First-principles data

[r2SCAN+rVV10] hexagonal Cs2ScInBr6 in P-6m2: unit cell volume (Z = 2) = 764.0 Å³, volume per atom = 38.20 Å³
[r2SCAN] rhombohedral Na2TaNbO6 in R3: cell volume (hexagonal axes) = 356.4 Å³, number of atoms in the cell = 30
[LDA] CuAu-ordered Ga2AsSb: unit cell volume = 99.76 Å³, number of formula units Z = 1
[r2SCAN+rVV10] monoclinic KAgMgCl4 in P2_1/m: volume of the unit cell = 356.9 Å³, number of atoms in the cell = 14
[r2SCAN+rVV10] Au(AsF6)F in P21/c: volume of the conventional unit cell (Z = 4) = 519.5 Å³, volume per atom = 14.43 Å³
[r2SCAN+SOC] tetragonal MoV2N in P4/nmm: cell volume V = 92.90 Å³, number of atoms in the cell = 8, volume per atom = 11.61 Å³
[HSEsol] trigonal TiNb2MoN4 in P3m1: unit cell volume (Z = 1) = 79.90 Å³
[r2SCAN] orthorhombic CaZn3In in Fmm2: conventional cell volume = 412.8 Å³, number of formula units Z = 4
[r2SCAN+rVV10] hexagonal GaGeBi2 in P6_3/mmc: unit cell volume = 219.8 Å³, number of formula units Z = 2, volume per atom = 27.47 Å³
[PBEsol] orthorhombic SnHfSi2O8 in Pmmm: unit cell volume = 120.6 Å³, number of formula units Z = 1
[r2SCAN] hexagonal YMg3Ga2 in P6/mmm: volume of the conventional unit cell (Z = 1) = 130.1 Å³
[LDA] NiGe in F-43m: cell volume V = 139.3 Å³, number of formula units Z = 4
[PBEsol+D3] orthorhombic Ga3AlP2Sb2 in Amm2: volume of the conventional unit cell = 387.3 Å³, number of atoms in the cell = 16
[r2SCAN] monoclinic Rb2PbCd2Se4 in C2/m: unit-cell volume (Z = 2) = 569.2 Å³
[SevenNet-l3i5 (machine-learned potential)] trigonal BaRhSiO6 in P312: unit cell volume (9 atoms) = 127.3 Å³
[r2SCANh] monoclinic Os3As2S4 in P2_1/c: conventional cell volume = 290.0 Å³, number of atoms in the cell = 18